V3O7 in C2/c, neutral vacancy on the O sublattice, site 8f at 0.1 0.24 0.59, O-rich by r2SCAN+U => net magnetic moment change Δμ 2 μB